Mo<sub>2</sub>SeTe<sub>3</sub> (Pm) / r2SCAN+rVV10 / average DOS within approximately ±0.2 eV of the Fermi level 0.242 states/eV per atom
Au<sub>3</sub>Cu<sub>4</sub>Si (P4/mmm), at 6 GPa / TM / average DOS within approximately ±0.2 eV of the Fermi level 0.297 states/eV per atom
CoPdNi<sub>2</sub> (R3m), +1.2% biaxial strain in the (0001) plane / rMS-RPBEl / average DOS within approximately ±0.2 eV of the Fermi level 1.125 states/eV per atom / avg. Fermi velocity v<sub>F</sub> 3.064 10⁵ m/s / spin polarization P close to the Fermi level -68.88 % / highest spin moment of any atom 1.965 μB
TiTaNbN<sub>3</sub> (P3m1) / LAK / average DOS within approximately ±0.2 eV of the Fermi level 0.444 states/eV per atom
PtCoO<sub>2</sub> (R-3m) / r2SCAN meta-GGA / average DOS within approximately ±0.2 eV of the Fermi level 0.132 states/eV per atom
Cd<sub>4</sub>HgO<sub>5</sub> (I4/m) / MS-PBEl / average DOS within approximately ±0.2 eV of the Fermi level 0.143 states/eV per atom
ScAuSn (P6<sub>3</sub>mc) / HSE06 hybrid DFT / average DOS within approximately ±0.2 eV of the Fermi level 0.155 states/eV per atom
Ba<sub>2</sub>Sr<sub>2</sub>Zn, (001) thin film, about 13 Å thick (on the ordered crystal's own axes) / r2SCAN meta-GGA / average DOS within approximately ±0.2 eV of the Fermi level 1.235 states/eV per atom
YZn2Ga2 (I4/mmm), at 1.5 GPa / DFT (PBEsol) / average DOS within approximately ±0.2 eV of the Fermi level 0.243 states/eV per atom
W<sub>4</sub>C<sub>3</sub> (Cmmm), on the lattice of V4C3 / HSE06 hybrid DFT / average DOS within approximately ±0.2 eV of the Fermi level 0.259 states/eV per atom
K<sub>2</sub>TaBr<sub>6</sub> (Fm-3m), +2.4% uniaxial strain along [110], other dimensions held / r2SCAN+SOC / average DOS within approximately ±0.2 eV of the Fermi level 0.874 states/eV per atom
GaSnSb (P-3m1) / LAK / average DOS within approximately ±0.2 eV of the Fermi level 0.016 states/eV per atom
Lu<sub>3</sub>SnC (Pm-3m) / MS0 / average DOS within approximately ±0.2 eV of the Fermi level 0.383 states/eV per atom
VS<sub>2</sub> (R-3m) / r2SCAN+D3(BJ) / average DOS within approximately ±0.2 eV of the Fermi level 0.326 states/eV per atom / avg. Fermi velocity v<sub>F</sub> 1.765 10⁵ m/s / spin polarization P close to the Fermi level 50.86 % / highest spin moment of any atom 1.063 μB
TiIrCoCu (F-43m) / PBEsol+SOC / average DOS within approximately ±0.2 eV of the Fermi level 1.187 states/eV per atom / highest spin moment of any atom 0.466 μB / largest orbital moment magnitude on any atom 0.036 μB
Ti<sub>2</sub>V<sub>3</sub>CN<sub>4</sub> (P-6m2) / DFT-LDA / average DOS within approximately ±0.2 eV of the Fermi level 0.623 states/eV per atom / highest spin moment of any atom 0.000 μB
Pb<sub>3</sub>SiO (Pm-3m) / DFT-LDA / average DOS within approximately ±0.2 eV of the Fermi level 0.235 states/eV per atom
AuPt<sub>5</sub> (C2/m), at 16 GPa / AM05 / average DOS within approximately ±0.2 eV of the Fermi level 1.425 states/eV per atom
PdZn (C2/m) / HSE06 hybrid DFT / average DOS within approximately ±0.2 eV of the Fermi level 0.225 states/eV per atom / avg. Fermi velocity v<sub>F</sub> 10.74 10⁵ m/s
Ru<sub>2</sub>IrSi<sub>3</sub> (P4/mmm), (110) facet, 6.3 Å film / r2SCAN meta-GGA (remark: doubtful) / average DOS within approximately ±0.2 eV of the Fermi level 0.341 states/eV per atom
HfTi2Si2 (P4/mbm), (101) surface, 6.0 Å film / r2SCAN+SOC / average DOS within approximately ±0.2 eV of the Fermi level 0.789 states/eV per atom
Ga (Pm-3n) / DFT (PBEsol) (remark: doubtful: differences from other cells or methods may come from unequal k-meshes, smearings or other settings) / average DOS within approximately ±0.2 eV of the Fermi level 0.384 states/eV per atom
WFe<sub>5</sub>Al<sub>4</sub> (P4/mmm), (110) facet, 8.1 Å film / DFT (PBEsol) / average DOS within approximately ±0.2 eV of the Fermi level 0.863 states/eV per atom / spin polarization P close to the Fermi level -41.96 % / highest spin moment of any atom 2.064 μB
Nb<sub>2</sub>CSe<sub>2</sub> (R-3m) / rVV10 / average DOS within approximately ±0.2 eV of the Fermi level 0.234 states/eV per atom / Hill-averaged shear modulus G<sub>H</sub> 35.79 GPa / Young's modulus E in the Hill approximation 90.94 GPa / C<sub>11</sub> 231.1 GPa / C<sub>12</sub> 49.20 GPa / C<sub>13</sub> 25.28 GPa